First-principles data

With r2SCAN+rVV10, we obtain for K2Po5 in #12 an absorption of a small sphere in water (400 to 700 nm) of 20 μm²/μm³ and an absorption of a small sphere in water (700 to 1350 nm) of 4.8 μm²/μm³.
With Meep, on r2SCAN, we obtain for HfS in #129 a wire-grid extinction ratio at 365 nm of 23.4 dB and a wire-grid transmittance at 365 nm of 65 %.
With MVS, we obtain for Sn3Si2GeN8 in #8 a mean electron mass of 0.29 electron masses.
Calculations on a-Y0.9Si0.1O1.33N0.15 deposited on GaN with r2SCAN with hybrid band edges (remark: a learned potential made the glass) yield a hole barrier of 0.034 eV.